Task: estimate the r2SCAN+U result for monoclinic CuMgMn$_3$O$_8$ [C2/m].
Answer: volume of the conventional unit cell 285.2 Å³, number of formula units Z 2 and volume per atom 10.97 Å³

Q: What does DFT (r2SCAN) give for SrNbO3 [I4/mcm]?
A: The volume of the conventional unit cell is 262.0 Å³, the number of formula units Z is 4 and the volume per atom is 13.10 Å³.